First-principles data

Formula & Symmetry & Theory & Remark & Log moment slope with log volume & Hydrostatic bulk modulus [GPa] \\
\hline
monoclinic Sr₃CaIr₂O₉ & P2₁/c & DFT-r2SCAN & - & 0.04 & 146 \\
V4Ga3 & I4/mmm & DFT-r2SCAN & - & 3.21 & 113 \\
hexagonal Y₂MnAl₃ & P6₃/mmc & DFT-r2SCAN & - & 0.61 & 79.0 \\
Ba2Nd2Co4O11 & P2/m & r2SCAN+U & 4f moments left out & 0.21 & 144 \\